Calculated properties

When orthorhombic Y<sub>5</sub>Si<sub>2</sub>As<sub>2</sub> in Cmce, orthorhombic is calculated with r2SCAN, the electrons per atom (filled shells, As 4p) is 4.0 and the band centre from the Fermi level (filled shells, As 4p) is -3.18 eV.
We ran r2SCAN+rVV10 on monoclinic C<sub>4</sub>H<sub>4</sub>FN<sub>3</sub>O in P2<sub>1</sub>/c, monoclinic and found that its energy above hull is 187 meV/atom, its cohesive energy is 4.91 eV/atom and its density is 1.82 g/cm³.
We ran HSE06 + SOC on holes in two-layer pseudowollastonite (CaSiO<sub>3</sub>) in C2/c, monoclinic and found that its highest power factor over relaxation time (300 K) is 9.9 ×10¹⁰ W/(m K² s).
When monoclinic Ga<sub>3</sub>ZnLa<sub>3</sub> in C2/m, monoclinic is calculated with r2SCAN, the mean Bader basin volume (La) is 25.8 Å³, the mean Bader basin volume (Zn) is 20.7 Å³ and the mean Bader basin volume (Ga) is 27.1 Å³.